Simulation summary

LaCoSi (P4/nmm, tetragonal) was studied in CHGNet 0.3.0 (machine-learned potential), where its unit-cell volume (6 atoms) equals 119.8 Å³ and its volume per atom equals 19.97 Å³.
K3AgCu2Cl8 (C2/m) was studied in r2SCAN+U+rVV10, where its unit cell volume (Z = 2) equals 736.1 Å³.
Within vdW-DF-cx, CuGa4 (I4/mmm) is found to have a cell volume of 168.4 Å³, a number of formula units Z of 2 and a volume per atom of 16.84 Å³.
RhNi3Pt (Cm) was studied in DFT-r2SCAN, where its unit cell volume equals 123.8 Å³, its number of atoms in the cell equals 10 and its volume per atom equals 12.38 Å³.
Cr3Pt (Pm-3m, cubic) was studied in DFT-r2SCAN, where its conventional cell volume (Z = 1) equals 49.51 Å³.
Within DFT-r2SCAN, YbZn2As2 (P-3m1) is found to have a cell volume of 101.5 Å³ and a number of formula units Z of 1.
Within DFT-PBEsol, Y2SeSTe (Imm2) is found to have a conventional cell volume (10 atoms) of 299.8 Å³ and a volume per atom of 29.98 Å³.
Pb2KCuS2F2 (P-4m2, tetragonal) was studied in DFT-r2SCAN, where its unit cell volume (8 atoms) equals 161.2 Å³ and its volume per atom equals 20.15 Å³.
Sc2O3 (P-3m1) was studied in rigid-ion Morse (force field), where its unit cell volume (Z = 1) equals 58.74 Å³ and its volume per atom equals 11.75 Å³.
Within r2SCAN+U, MgCoGaO4 (P4_122, tetragonal) is found to have a conventional cell volume of 269.6 Å³ and a number of formula units Z of 4.
Within r2SCAN+U, Na2V2(PO4)(SO4)F3 (F222) is found to have a cell volume (Z = 4) of 871.1 Å³ and a volume per atom of 12.81 Å³.
PbCaZr2O6 (Cmmm, orthorhombic) was studied in DFT-r2SCAN, where its cell volume V (20 atoms) equals 274.3 Å³ and its volume per atom equals 13.71 Å³.
orthorhombic PdSe2 was studied in OFR2, where its cell volume V equals 261.5 Å³, its number of formula units Z equals 4 and its volume per atom equals 21.79 Å³.
Within DFT-r2SCAN, NiZnP (P4/nmm, tetragonal) is found to have a unit-cell volume of 78.06 Å³ and a number of atoms in the cell of 6.
Hg3AsS4Br (P6_3mc, hexagonal) was studied in DFT-r2SCAN, where its unit cell volume equals 468.9 Å³ and its number of formula units Z equals 2.
LaNi4Pt (Cmmm) was studied in SevenNet-l3i5 (machine-learned potential), where its unit-cell volume equals 181.4 Å³, its number of formula units Z equals 2 and its volume per atom equals 15.12 Å³.
HfTiSi4 (Amm2) was studied in revPBE, where its conventional cell volume equals 188.1 Å³ and its number of formula units Z equals 2.
Nb3NiSe6 (P6_322, hexagonal) was studied in DFT-PBEsol (remark: not the ground state), where its cell volume V equals 375.1 Å³ and its number of formula units Z equals 2.
Within DFT-r2SCAN, Mg2Rh4In2B (I4/mmm) is found to have a volume of the conventional unit cell (18 atoms) of 271.8 Å³.
Within SevenNet-l3i5 (machine-learned potential), Sn2GeSi (Cm) is found to have a volume of the conventional unit cell of 224.9 Å³ and a number of formula units Z of 2.
LaCu4In2 (I4/mmm, tetragonal) was studied in DFT-r2SCAN, where its conventional cell volume (14 atoms) equals 249.1 Å³ and its volume per atom equals 17.79 Å³.
Within DFT-r2SCAN, inverse Heusler Fe2NiSi is found to have a unit-cell volume of 177.9 Å³ and a number of atoms in the cell of 16.
PtRh (P-6m2, hexagonal) was studied in r2SCAN+rVV10, where its volume of the unit cell equals 29.10 Å³ and its number of formula units Z equals 1.
Within DFT-r2SCAN, Heusler Ni2MnGe (Fm-3m) is found to have a volume of the unit cell (16 atoms) of 191.8 Å³ and a volume per atom of 11.99 Å³.
Within WC, KH2PO3Se (Cm, monoclinic) is found to have a conventional cell volume of 239.8 Å³, a number of atoms in the cell of 16 and a volume per atom of 14.99 Å³.
Within r2SCAN+D3(BJ), HfWTiN3 (P-3m1, trigonal) is found to have a cell volume of 123.4 Å³ and a number of formula units Z of 2.
ZnAl2SiN4 (I-42m, tetragonal) was studied in DFT-PBEsol, where its cell volume equals 165.4 Å³ and its number of atoms in the cell equals 16.
Within DFT-r2SCAN, Ra2CeO4 (I4/mmm, tetragonal) is found to have a unit cell volume (Z = 2) of 279.0 Å³.
Within r2SCAN+SOC, Ba2SrCa (Cmm2, orthorhombic) is found to have a cell volume of 454.2 Å³ and a number of atoms in the cell of 8.
AgHg2InSe2S2 (Cm) was studied in DFT-r2SCAN, where its unit cell volume equals 431.5 Å³, its number of formula units Z equals 2 and its volume per atom equals 26.97 Å³.
breithauptite (NiSb) (P6_3/mmc, hexagonal) was studied in MACE-MPA-0 (machine-learned potential), where its volume of the conventional unit cell equals 71.00 Å³ and its number of atoms in the cell equals 4.
Sc2SnGe (P21/m) was studied in DFT-r2SCAN, where its volume of the unit cell equals 171.8 Å³ and its number of formula units Z equals 2.